DFT results

[r2SCAN] HfPtAl [P-62m], (0001) surface, ending in Pt2Al3 over Hf3Pt and, on the other side, ending in Hf3Pt over Pt2Al3: averaged surface energy E_surf = 2.14 J m⁻², isotropic part of the mean tensile surface stress = 1.6 N/m
[r2SCAN] Mo3 N4 Ta3(001) [P4mm, tetragonal], N-terminated, with Ta, Mo, Ta, N, N and Ta beneath and, on the other side, N-terminated, with Mo beneath: averaged surface energy E_surf = 1.36 J m⁻², isotropic part of the mean tensile surface stress = 6.5 N/m
[r2SCAN] Zr5Pt3 [P63/mcm], (10-11) surface, ending in ZrPt over Zr and, on the other side, ending in Zr over Pt: averaged surface energy E_surf = 1.86 J m⁻², isotropic part of the mean tensile surface stress = 1.4 N/m
[r2SCAN] Nb6InSb [Pm-3], (100) surface, ending in Nb2Sb over Nb and, on the other side, ending in Nb over Nb2In: averaged surface energy E_surf = 2.07 J m⁻², isotropic part of the mean tensile surface stress = 2.5 N/m
[r2SCAN] Cu2 Fe1 S4 Sn1(111) [P-42m, tetragonal], terminated by 3 S, with S beneath and, on the other side, Cu₂FeSn-terminated, with S beneath: averaged surface energy E_surf = 0.43 J m⁻², isotropic part of the mean tensile surface stress = 0.4 N/m
[r2SCAN] Ba2 Pt1 Zn3(001) [Fmmm, orthorhombic], terminated by 2 Zn, with Pt beneath and, on the other side, terminated by 2 Ba, with 2 Zn beneath: averaged surface energy E_surf = 0.74 J m⁻², isotropic part of the mean tensile surface stress = 0.5 N/m
[r2SCAN] Al3 Cu3 Sc1 Zr2(010) [Amm2, orthorhombic], Al-terminated, with Cu beneath and, on the other side, ScCuAl-terminated, with Al beneath: averaged surface energy E_surf = 1.96 J m⁻², isotropic part of the mean tensile surface stress = 1.4 N/m
[r2SCAN+U] Mn1 O3 Sr1(001) [C222₁, orthorhombic], SrO-terminated, with O and Mn beneath and, on the other side, O-terminated, with Mn beneath: averaged surface energy E_surf = 1.72 J m⁻², energy of filled surface states above the top of the valence band = 1.23 eV, surface LUMO depth below the bulk conduction band minimum = 0.38 eV, isotropic part of the mean tensile surface stress = -0.2 N/m
[r2SCAN] Hf3SiO8 [P-43m], (100) surface, ending in 2 O over HfSi and, on the other side, ending in 2 O over 2 Hf: averaged surface energy E_surf = 1.63 J m⁻², energy of filled surface states above the top of the valence band = 0.37 eV, surface LUMO depth below the bulk conduction band minimum = 0.32 eV, isotropic part of the mean tensile surface stress = 6.2 N/m
[r2SCAN] C2 Co1 Yb1(011) [Amm2, orthorhombic], Yb-terminated, with C beneath and, on the other side, Co-terminated, with C beneath: averaged surface energy E_surf = 2.01 J m⁻², isotropic part of the mean tensile surface stress = 0.4 N/m
[r2SCAN] Sc8Ru2Ga [Imm2], (010) surface, ending in Sc2Ga over Sc and, on the other side, ending in Sc over ScRu: averaged surface energy E_surf = 1.50 J m⁻², isotropic part of the mean tensile surface stress = 0.9 N/m
[r2SCAN] Be1 S2 Zn1(110) [Pna2₁, orthorhombic], BeS-terminated, with BeS beneath and, on the other side, S-terminated, with Be beneath: averaged surface energy E_surf = 0.55 J m⁻², surface LUMO depth below the bulk conduction band minimum = 0.14 eV, isotropic part of the mean tensile surface stress = 0.2 N/m
[r2SCAN] NaBa2ReO6 [Fm-3m], (100) surface, ending in NaReO4 over O and, on the other side, ending in O over 2 Ba: averaged surface energy E_surf = 0.96 J m⁻², energy of filled surface states above the top of the valence band = 1.23 eV, isotropic part of the mean tensile surface stress = 0.2 N/m
[r2SCAN] Rh2FeSn [I4/mmm], (001) surface, ending in 2 Rh over FeSn and, on the other side, ending in FeSn over 2 Rh: averaged surface energy E_surf = 2.19 J m⁻², isotropic part of the mean tensile surface stress = 1.6 N/m
[r2SCAN] Ga3 Nd5(101) [I4/mcm, tetragonal], Nd-terminated, with Nd and Ga beneath and, on the other side, Nd-terminated, with Ga beneath: averaged surface energy E_surf = 1.01 J m⁻², isotropic part of the mean tensile surface stress = 0.7 N/m
[r2SCAN] C3 Ga2 V5(10-11) [R-3m, rhombohedral], V-terminated, with C, Ga, V and V beneath and, on the other side, Ga-terminated, with V, V, C, C and V beneath: averaged surface energy E_surf = 2.32 J m⁻², isotropic part of the mean tensile surface stress = 2.3 N/m
[r2SCAN] AgCu3F9 [P21/m], (001) surface, ending in Ag over 2 F and, on the other side, ending in F over Cu2F: averaged surface energy E_surf = 0.50 J m⁻², isotropic part of the mean tensile surface stress = 0.2 N/m
[r2SCAN] La5NiPb3 [P63/mcm], (0001) surface, ending in La (out of La2Ni) over La3Pb3 and, on the other side, ending in LaNi (out of La2Ni) over La3Pb3: averaged surface energy E_surf = 0.80 J m⁻², isotropic part of the mean tensile surface stress = 0.2 N/m
[r2SCAN] Mg2 Ni9 Y1(0001) [R-3m, rhombohedral], Ni-terminated, with Mg beneath and, on the other side, Mg-terminated, with 3 Ni beneath: averaged surface energy E_surf = 1.90 J m⁻², isotropic part of the mean tensile surface stress = 1.2 N/m
[r2SCAN] Au1 Ru1 Sc2(100) [P4/mmm, tetragonal], RuAu-terminated, with 2 Sc beneath and, on the other side, terminated by 2 Sc, with RuAu beneath: averaged surface energy E_surf = 1.97 J m⁻², isotropic part of the mean tensile surface stress = 0.8 N/m
[r2SCAN+rVV10] ZrP2Se6 [R3], (0001) surface, ending in 3 Se over P: averaged surface energy E_surf = 0.13 J m⁻², cleavage energy = 16.1 meV/Å^2, isotropic part of the mean tensile surface stress = -0.1 N/m
[r2SCAN] Fe2Al3 [I4/mmm], (103) surface, ending in Al over Fe and, on the other side, ending in Fe over Al: averaged surface energy E_surf = 2.04 J m⁻², isotropic part of the mean tensile surface stress = 0.8 N/m
[r2SCAN] Hf3 Si4 Ti1(001) [Pm, monoclinic], terminated by half a plane of Si, with Si and Hf beneath and, on the other side, terminated by half a plane of Si, with Hf, Hf, Si and Si beneath: averaged surface energy E_surf = 2.46 J m⁻², isotropic part of the mean tensile surface stress = 2.3 N/m
[r2SCAN+rVV10] Y4AsTe2Se [P2/m], (10-1) surface, ending in Y over TeSe and, on the other side, ending in Y over AsTe: averaged surface energy E_surf = 0.72 J m⁻², isotropic part of the mean tensile surface stress = 1.5 N/m